Calculated properties

With GW (G₀W₀@HSE06), we obtain for TiAs2O6ClF (No. 143) a calculated band gap of 6.46 eV.
With r2SCAN, we obtain for Y3MgPd8 (No. 160) a calculated band gap of 0.00 eV.
With evGW0@r²SCAN, we obtain for CS14 (No. 166) (under 2 GPa pressure) a calculated band gap of 4.11 eV.
With r²SCAN+rVV10, we obtain for CsZr3InSb4 (No. 191) a calculated band gap of 0.00 eV.
Calculations on Mg3Sn2S2Te3 (No. 160) with r²SCAN0 yield a calculated band gap of 0.96 eV.
With r²SCAN+rVV10, we obtain for Th5PSe4 (I4/mmm) a calculated band gap of 0.00 eV.
With HSE06, we obtain for pyrochlore yttrium dititanate a calculated band gap of 4.55 eV.
Calculations on Mo4ZrN4 (I4/m) with HSE06 yield a calculated band gap of 0.00 eV.
Calculations on WMn2Ga (No. 225) with HSE06 yield a calculated band gap of 0.00 eV.
Calculations on double perovskite Ba2ZnOsO6 with HSE06 yield a calculated band gap of 0.82 eV.
Calculations on MgHg2Pb2Te5 (Imm2) with SCAN yield a calculated band gap of 0.65 eV.
With r2SCAN, we obtain for Mg5Au2In4 (No. 55) a calculated band gap of 0.00 eV.